Computed values

HSE06 gives the rubidium silver sulfide RbAg3S2 (#12) a calculated electronic band gap of 1.15 eV.
HSE06 gives S on O's site in alpha-V2O5 (Pmmn) (site 4e at 0.25 0.1 0.49) (remark: further charges may be stable) a transition level (4+/3+) above Ev of 1.43 eV, a transition level (4+/3+) below Ec of 1.83 eV, a transition level (3+/0) above Ev of 2.41 eV and a transition level (3+/0) below Ec of 0.85 eV.
r2SCAN predicts that In11Sb3O24 (#1) has a n(In 5s) per atom summed over filled states of 0.5, an indium 5s band centre (filled states only, valence band top at zero) of -4.63 eV, a n(In 5p) per atom summed over filled states of 0.7, an indium 5p band centre (filled states only, valence band top at zero) of -2.91 eV, a n(Sb 5s) per atom summed over filled states of 0.7 and an antimony 5s band centre (filled states only, valence band top at zero) of -7.84 eV.
HSE06 gives N on Se's site in SrCuScSe2S (Cmcm) (remark: further charges may be stable) an acceptor level (0/1-) above Ev of 0.09 eV and an acceptor level (0/1-) below Ec of 1.53 eV.